{"formula": "SrSn4Se3S2", "sg": "Immm", "xc": "LDA", "remark": "doubtful: it includes the strain energy of another functional's geometry", "energy of mixing from SrSn4Se5 and SrSn4S5 in the Immm structure [meV/atom]": -0.515}